monoclinic Li3MgRh4Zn4 (Cm, no. 8)
functional: PET-OMat-S (machine-learned potential)
cell volume (24 atoms): 333.3 Å³

tetragonal ThPd2Ge2 (I4/mmm, no. 139)
functional: r2SCAN meta-GGA
cell volume V: 189.3 Å³
number of atoms in the cell: 10

orthorhombic K2CdO2 (Pbcn, no. 60)
functional: r2SCAN meta-GGA
conventional cell volume: 381.4 Å³
number of atoms in the cell: 20

orthorhombic CO2 (Cmce, no. 64)
functional: r²SCAN+rVV10
remark: doubtful
unit cell volume (Z = 4): 161.7 Å³

inverse spinel MgCo2O4 (Imma, no. 74)
functional: r2SCAN meta-GGA
unit cell volume: 270.8 Å³
number of atoms in the cell: 28

antifluorite Na2Se (Fm-3m)
functional: DFT (PBE)
cell volume (Z = 4): 327.7 Å³

monoclinic Y4CoPt (C2/c, no. 15)
functional: r2SCAN meta-GGA
cell volume (Z = 4): 608.4 Å³

tetragonal RbKSn2Sb2 (P4mm, no. 99)
functional: MACE-MPA-0 (machine-learned potential)
cell volume V (6 atoms): 232.0 Å³
volume per atom: 38.67 Å³

trigonal TaTi5C4Si2 (P-3m1, no. 164)
functional: PET-OMat-S (machine-learned potential)
volume of the conventional unit cell: 147.3 Å³
number of atoms in the cell: 12

monoclinic PtAuSe2 (P2/m, no. 10)
functional: DFT-LDA
conventional cell volume (8 atoms): 171.8 Å³

orthorhombic Eu4AgAs (Cmmm, no. 65)
functional: rVV10
conventional cell volume: 374.0 Å³
number of formula units Z: 2

rhombohedral MgHg3ZnTe5 (R3m, no. 160)
functional: r²SCAN+SOC
volume of the unit cell (hexagonal axes): 1007 Å³
number of atoms in the cell: 30
volume per atom: 33.55 Å³

Cs2Pb3S4 (C2/c)
functional: r²SCAN+rVV10
unit cell volume (Z = 4): 1196 Å³

trigonal Zr3Ti3B2S4 (P3m1, no. 156)
functional: r2SCAN meta-GGA
unit cell volume: 184.4 Å³
number of atoms in the cell: 12

Y2Ru3Ni (R-3m)
functional: DFT-LDA
unit-cell volume (hexagonal axes): 291.4 Å³
number of atoms in the cell: 18

WGeSi (I4mm)
functional: SevenNet-0 (machine-learned potential)
unit-cell volume: 87.01 Å³
number of formula units Z: 2
volume per atom: 14.50 Å³

Pt5Mg (P4/mmm)
functional: HSE06 hybrid DFT
cell volume (6 atoms): 91.14 Å³

CoNiPt2 (P-6m2)
functional: HSE06 hybrid DFT
volume of the unit cell (Z = 2): 112.0 Å³
volume per atom: 14.00 Å³

orthorhombic BeGeN2 (Pmc21, no. 26)
functional: r²SCAN+rVV10
unit cell volume: 73.12 Å³
number of atoms in the cell: 8
volume per atom: 9.140 Å³

monoclinic Ag3F8 (P21/c, no. 14)
functional: r2SCAN meta-GGA
unit cell volume (22 atoms): 298.8 Å³

zinkosite (ZnSO4)
functional: r2SCAN meta-GGA
cell volume: 274.1 Å³
number of formula units Z: 4
volume per atom: 11.42 Å³

rhombohedral BaSrBiBr (R-3m, no. 166)
functional: r²SCAN+SOC
unit cell volume (hexagonal axes): 1017 Å³
number of formula units Z: 6

rhombohedral Cs2Cu3ZrF12 (R-3m, no. 166)
functional: r²SCAN+U
volume of the conventional unit cell (hexagonal axes, Z = 3): 907.2 Å³

RaFeO3 (R-3m)
functional: r²SCAN+U
cell volume V (hexagonal axes, 60 atoms): 823.8 Å³

monoclinic CsSc3Te5 (C2/m, no. 12)
functional: r²SCAN+rVV10
volume of the unit cell (36 atoms): 1180 Å³

orthorhombic Ta2NbVW2Mo2 (Cmcm, no. 63)
functional: DFT (PBEsol)
unit cell volume (Z = 4): 508.5 Å³

tetragonal Sr2ZrTiO6 (I4/m, no. 87)
functional: rigid-ion Morse (force field)
unit cell volume: 262.0 Å³
number of formula units Z: 2

monoclinic IrCoCu4Al6 (P2/m, no. 10)
functional: DFT (PBEsol)
unit cell volume: 162.4 Å³
number of atoms in the cell: 12
volume per atom: 13.53 Å³

C14 TiCr2 (P63/mmc, no. 194)
functional: B3LYP
volume of the conventional unit cell (Z = 4): 162.8 Å³

orthorhombic C3H7MgNO7 (P212121, no. 19)
functional: r²SCAN+rVV10
unit cell volume: 741.0 Å³
number of atoms in the cell: 76

hexagonal SrHgSn (P63mc, no. 186)
functional: r2SCAN meta-GGA
unit cell volume: 175.2 Å³
number of atoms in the cell: 6
volume per atom: 29.20 Å³

rhombohedral Ca2PH (R-3m, no. 166)
functional: r2SCAN meta-GGA
volume of the conventional unit cell (hexagonal axes): 265.1 Å³
number of atoms in the cell: 12
volume per atom: 22.09 Å³